Computed values

r2SCAN+rVV10 gives TlPu2Cl6 (P-31m) a sizes of spin moments (with spin-orbit coupling, Pu) of 4.93 μB and a net spin moment (with spin-orbit coupling) of 10.71 μB per formula unit. DFT (r2SCAN) predicts that MgCdS$_2$ (Pna2$_1$) has an elastic constant (C44) of 16.8 GPa, an elastic constant (C55) of 16.8 GPa and an elastic constant (C66) of 18.2 GPa. r2SCAN+rVV10 gives C$_4$H$_{10}$INO (P2$_1$/c) a distance to the next valence band of 0.00 eV. HISS predicts that Ca2YS3 (P-3m1) has a bulk modulus of 74 GPa. DFT (r2SCAN) predicts that Y2AgS (Cmcm) has an electron phonon coupling lambda of 0.39, a three lowest branches share of lambda of 32 %, a superconducting temperature of 0.17 K, a superconducting temperature anisotropic of 0.20 K, a superconducting temperature by McMillan's formula of 0.21 K and a superconducting temperature by Allen and Dynes formula of 0.21 K. r2SCAN + spin-orbit coupling gives YInWO6 (P42nm) a valence spin splitting of 0.00 meV and a conduction spin splitting of 150 meV. DFT (r2SCAN) gives BaZnOSe (Cmcm) a vibrational free energy (50 K) of 32 meV/atom, a vibrational free energy (100 K) of 28 meV/atom, a vibrational free energy (200 K) of 7 meV/atom, a vibrational free energy (298 K) of -24 meV/atom, a vibrational free energy (600 K) of -163 meV/atom and a vibrational free energy (1000 K) of -405 meV/atom. r2SCAN+rVV10 predicts that Ba$_3$In$_4$Bi$_4$ (Immm) has a unscreened plasma energy of free electrons of 2.92 eV, a least unscreened plasma energy over polarisations of 2.04 eV, a lowest plasmon of 10.43 eV, a sunlight absorbed by an opaque piece of 45 %, a daylight through a 10 nm film of 23 % and a width of hyperbolic range of 0.00 eV. hybrid DFT (HSE06) gives a Pm atom occupying a Cu lattice site (Pm$_\text{Cu}$) in Cu$_2$SiSe$_3$ (Cc) (Wyckoff position 4a (0, 0.09, 0)) (remark: further charges may be stable; 4f levels left out) a transition level above valence band (+2/0) of 0.85 eV and a transition level below conduction band (+2/0) of 0.55 eV. DFT (r2SCAN) gives RbTcF$_6$ (R-3m) a volume of 16 Å³ per atom. DFT (PBEsol) gives a neutral La monovacancy (V$_\text{La}$) (site 2 of 2) in La$_3$Pt$_2$Si$_4$ (C2/m) (27 atoms per supercell) a density of states within about 0.4 eV of the Fermi level of 0.609 states/eV per atom. DFT (r2SCAN) predicts that ZrW4Mo5 (P4/mmm) has a mean Bader basin volume (Zr) of 14.2 Å³, a mean Bader basin volume (W) of 16.7 Å³ and a mean Bader basin volume (Mo) of 16.3 Å³.